Calculated properties

- RbSm(CO3)2 (C2/c): r²SCAN+rVV10 unit cell volume (40 atoms) 552.0 Å³
- Y₂PtP₂S (P4/nmm, tetragonal): r²SCAN+rVV10 unit cell volume (12 atoms) 236.9 Å³, volume per atom 19.74 Å³
- Ti₉Se₂ (Pbam, orthorhombic): GGA-PBEsol unit cell volume (22 atoms) 352.3 Å³
- Si₅GeP₈ (Pm, monoclinic): GGA-PBEsol unit cell volume 277.7 Å³, number of formula units Z 1
- Cs₂TiBi₂ (Ibam, orthorhombic): GGA-PBE unit cell volume (Z = 4) 964.8 Å³, volume per atom 48.24 Å³
- CoTeO (P4/nmm, tetragonal): MACE-MPA-0 (machine-learned potential) unit cell volume (Z = 2) 118.6 Å³, volume per atom 19.76 Å³
- ScCrCAs (P6₃mc, hexagonal): r²SCAN unit cell volume 110.6 Å³, number of formula units Z 2
- Hf3TeSe (I4mm): r²SCAN+rVV10 unit cell volume 226.2 Å³, number of formula units Z 2, volume per atom 22.62 Å³
- Sr₄Sb₂O (I4mm, tetragonal): r²SCAN unit cell volume 429.7 Å³, number of formula units Z 2
- Ag₂SnTe₃ (Cmc2₁, orthorhombic): PET-OMat-S (machine-learned potential) unit cell volume (24 atoms) 828.5 Å³
- Sc₃Al₂AgSe₈ (R3m, rhombohedral): BEEF-vdW unit cell volume (hexagonal axes) 1038 Å³, number of atoms in the cell 42
- Pt₈Cu₃AgGa₄ (Immm, orthorhombic): r²SCAN unit cell volume 457.7 Å³, number of atoms in the cell 32, volume per atom 14.30 Å³
- ordered In₀.₅Al₀.₅P₀.₅As₀.₅ (P222₁, orthorhombic): PET-OMAD-S (machine-learned potential) unit cell volume (8 atoms) 192.3 Å³, volume per atom 24.03 Å³
- Sc₂Rh₅ZnB₂ (P4/mbm, tetragonal): r²SCAN unit cell volume 261.6 Å³, number of formula units Z 2
- zincblende zinc telluride: r²SCAN unit cell volume 228.4 Å³, number of atoms in the cell 8, volume per atom 28.54 Å³
- Sr₂AgAuO₄ (C2/m, monoclinic): DFT-LDA unit cell volume (16 atoms) 236.9 Å³
- LaSn (P4/mmm, tetragonal): GGA-PBE unit cell volume 60.50 Å³, number of atoms in the cell 2
- Sr₆Ca₂Co₅Fe₃O₂₄ (P2, monoclinic): r²SCAN unit cell volume (40 atoms) 437.6 Å³
- Ta₅Nb₄In₂ (C2/m, monoclinic): r²SCAN unit cell volume 409.4 Å³, number of formula units Z 2
- Sr₂Hg₄TlIn (R3̄m, rhombohedral): PET-OMAD-S (machine-learned potential) unit cell volume (hexagonal axes) 625.4 Å³, number of atoms in the cell 24
- WMoSe4 (P-6m2): rev-vdW-DF2 unit cell volume (6 atoms) 123.9 Å³
- YTiZr₂ (P3m1, trigonal): MACE-MPA-0 (machine-learned potential) unit cell volume 283.2 Å³, number of atoms in the cell 12
- Pb₄MgSeS₄ (I4/m, tetragonal): r²SCAN+rVV10 unit cell volume 503.6 Å³, number of formula units Z 2
- Ca₅Cd₄Sn (P4/mmm, tetragonal): MACE-MPA-0 (machine-learned potential) unit cell volume 285.2 Å³, number of atoms in the cell 10, volume per atom 28.52 Å³
- TiGaSb (P4/nmm, tetragonal): r²SCAN+SOC unit cell volume (6 atoms) 115.6 Å³
- CaZn₂As₂ (P3̄m1, trigonal): r²SCANh unit cell volume (5 atoms) 104.1 Å³
- Cu₄BiP₁₀ (R3m, rhombohedral): r²SCAN unit cell volume (hexagonal axes, 45 atoms) 827.1 Å³
- ordered BaAl₁.₅Ga₀.₅O₄ (P3, trigonal): SevenNet-0+D3(BJ) (machine-learned potential) unit cell volume (14 atoms) 215.0 Å³, volume per atom 15.36 Å³
- L12 Pd₃Au: r²SCAN unit cell volume 62.19 Å³, number of formula units Z 1
- La₂Pt₄B (P2₁/m, monoclinic): GGA-PBEsol unit cell volume 273.7 Å³, number of atoms in the cell 14
- MgTiNi₂ (Fm3̄m, cubic): PET-OMat-S (machine-learned potential) unit cell volume 217.3 Å³, number of formula units Z 4
- orthorhombic germanium disulfide: r²SCAN+rVV10 unit cell volume 1824 Å³, number of formula units Z 24